Simulation summary

[r²SCAN+U] V3BO6 (Pnma): single-crystal elastic constant C44 = 127 GPa, single-crystal elastic constant C55 = 107 GPa, single-crystal elastic constant C66 = 97.6 GPa
[HSE06+SOC] scandium tantalum iridium antimonide ScTaIr2Sb2 (Pmn2_1): a-axis Seebeck coefficient αa (undoped, T = 600 K) = 428 μV K⁻¹, a-axis Seebeck coefficient αa (undoped, T = 900 K) = 283 μV K⁻¹, intrinsic Seebeck coefficient along the b axis at 600 K = -956 μV K⁻¹, intrinsic Seebeck coefficient along the b axis at 900 K = -659 μV K⁻¹, intrinsic Seebeck coefficient along the c axis at 600 K = -275 μV K⁻¹, intrinsic Seebeck coefficient along the c axis at 900 K = -221 μV K⁻¹
[evGW0 from r²SCAN] InNbO4 (P2/c): lowest direct quasiparticle bandgap at the evGW₀ level = 5.43 eV
[r²SCAN+rVV10] a-Ge0.4Se0.34Ga0.26 (remark: a learned potential made the glass): mass density = 4.99 g/cm³
[r2SCAN meta-GGA] Ti4AsTe5 (C2/m): wavelength of the reflectance dip = 560 nm, dip reflectance = 34 %
[a dielectric-dependent hybrid+SOC] β-Al0.25In0.5Ga1.25O3/β-Al0.5In0.25Ga1.25O3 heterostructure (substrate: β-Al0.5In0.25Ga1.25O3(010)) (remark: this method failed a lab check: barrier for holes): VBO (β-Al0.25In0.5Ga1.25O3 − β-Al0.5In0.25Ga1.25O3) = 0.0449 eV
[r2SCAN meta-GGA] Sc8RhPt2 (C2/m): ΔHf = -0.77 eV/atom
[HSE06 hybrid DFT] potassium barium neptunium sulfide K2BaNpS4 (P2/m): calculated minimum vertical gap between the valence and conduction bands = 2.50 eV
[r²SCAN with HSE06 band edges] BaMgTe2O7 (Ama2), N_O, Wyckoff 4b, (x, y, z) = (0.25, 0.49, 0.96): (1−/0) acceptor level above the valence band = 2.18 eV, (1−/0) acceptor level below the conduction band = 1.63 eV
[r2SCAN meta-GGA] Be2Ge2AsP3 (C2), T = 300 K: phonon frequency below which 50% of the heat is carried = 72 cm^-1, phonon frequency below which 90% of the heat is carried = 120 cm^-1
[r2SCAN meta-GGA] tantalum antimonide TaSb2 (C2/m): single-crystal elastic constant C44 = 105 GPa, single-crystal elastic constant C55 = 76.7 GPa, single-crystal elastic constant C66 = 69.1 GPa, single-crystal elastic constant C15 = 5.5 GPa, single-crystal elastic constant C25 = 14.6 GPa, single-crystal elastic constant C35 = -10.4 GPa
[r2SCAN meta-GGA] calcium zinc germanide CaZnGe (Pnma): wavelength of the reflectance dip = 620 nm, dip reflectance = 50 %